First-principles data

calcite-type ScBO3, Be_B, in the growth that favours it most | r²SCAN with HSE06 band edges (remark: further charges may be stable) | ΔE_f(q = +1) with the Fermi energy at the VBM 2.55 eV | ΔE_f(q = 0) with the Fermi energy at the VBM 2.25 eV | ΔE_f(q = -1) with the Fermi energy at the VBM 3.65 eV
TlGeI3 [Pnma] | r²SCAN+SOC | VB spin splitting 0.00 meV | spin-splitting parameter α of the valence band 0.00 eV Å | spin-splitting energy ΔE (CB) 0.00 meV | spin-splitting parameter α of the conduction band 0.00 eV Å
Na8Ba2Bi3Sb [Pm] | DFT-PBEsol | calculated E_g^dir 0.274 eV
Cs2PaU2S6 [C2/m] | r²SCAN+rVV10 | valence-band effective DOS at 300 K 9.1e+20 cm⁻³ | splitting between the top valence band and the next same-spin band 0.00 eV | energy separation between the spin-up and spin-down valence-band maxima 2.67 eV
KCaVCl6 [P-31c] | r²SCAN+U+rVV10 | E_hull 22 meV/atom | ρ 2.26 g cm⁻³
SrAgSCl [P4/nmm], +1.2% uniaxial strain along [001] | DFT-PBEsol | softest optical mode frequency at q = 0 (negative if unstable) 44.70 cm-1
CoNbO4 [I4_1md], V_O^{×}, O-rich | DFT (r2SCAN) | ΔE_f 3.06 eV
TaTi2C [Cmmm] | PET-OMat-S (machine-learned potential) | volume 14.5 A^3/atom
Ba3OTe2 [P4/nmm] | r²SCAN+rVV10 | ρ 5.29 g cm⁻³ | energy relative to competing phases 8 meV/atom | cohesive energy (E_coh) 4.80 eV atom⁻¹
Sc2Ni3Si [P6_3/mmc], V_Ni^{×}, 36-atom cell | rev-vdW-DF2 | density of states within about 0.4 eV of the Fermi energy 0.658 states/eV per atom
Fe4Ni3 [I4/mmm] | DFT (r2SCAN) | J_s 2.00 T | DOS spin polarization at E_F -70 %
Pd3PtBi4 [Cm] | DFT (r2SCAN) | hyperbolic bandwidth 0.00 eV | average interband ε₂ between 800 and 2500 nm 53
In4Al2S9 [P2_1] | r²SCAN+rVV10 | ρ 3.90 g cm⁻³ | energy relative to competing phases 8 meV/atom | cohesive energy (E_coh) 3.98 eV atom⁻¹
Tl2HgNpBr8 [P2/m] | r²SCAN+U | volume 38.7 A^3/atom
ScTaCoZn [P4mm] | MS1 (remark: doubtful: it includes the strain energy of another functional's geometry) | E_f -0.16 eV atom⁻¹
YMg4Pd [Cmcm], (010) surface | DFT (r2SCAN) | surface energy 0.88 J/m2
Fe3InGe2 [P6/mmm] | DFT (r2SCAN) | ε″ (interband, 3 eV) 12 | ε″ (interband, 5 eV) 11
BaSn5Te6 [C2/m] | r²SCAN+rVV10 | first-neighbor distance r(Sn–Te) 3.10 Å | first-neighbor distance r(Ba–Te) 3.37 Å
Ag2NiPdO4 [P2/m], at 300 K | r²SCAN+U | lattice heat conductivity 23 W/m-K | isotopically pure κ_ph 24 W/m-K | lattice thermal conductivity of a polycrystal with 100 nm grains 13 W/m-K | phonon thermal diffusivity D_ph 8.7 mm²/s | isochoric heat capacity Cv 2.63 MJ/(m³ K) | heat-capacity-weighted anharmonic linewidth-to-frequency ratio in percent 0.88
InAl2P3 [Cc], As_P (site 3 of 3), 1 in 24 | hybrid DFT (HSE06) (remark: doubtful: the cell isn't fully relaxed) | substitution energy E_sub 0.17 eV
AuCu2S2 [I4/mmm] | DFT (r2SCAN) | density of states within about 0.4 eV of the Fermi energy 0.202 states/eV per atom
Mo2FeB2 [P4/mbm] | DFT (r2SCAN) | closest B–B contact distance 1.82 Å | first-neighbor distance r(Mo–B) 2.32 Å | first-neighbor distance r(Fe–B) 2.34 Å
TaPt3 [Pmmn] | DFT (r2SCAN) | second-order elastic constant C44 110 GPa | second-order elastic constant C55 89.9 GPa | second-order elastic constant C66 50.3 GPa
LiGe2N3 [Cmc21], at 600 K | DFT (r2SCAN) | lattice heat conductivity 23 W/m-K | isotopically pure κ_ph 24 W/m-K | lattice thermal conductivity of a polycrystal with 100 nm grains 13 W/m-K | phonon thermal diffusivity D_ph 6.9 mm²/s | isochoric heat capacity Cv 3.33 MJ/(m³ K) | heat-capacity-weighted anharmonic linewidth-to-frequency ratio in percent 1.3